When TiNiP (space group Pnma, no. 62) is calculated with DFT-r2SCAN, the ρ (I ∥ a) at 300 K is 62 micro-ohm cm, the 300 K resistivity in the b direction is 120 micro-ohm cm and the ρ_c(300 K) is 93 micro-ohm cm.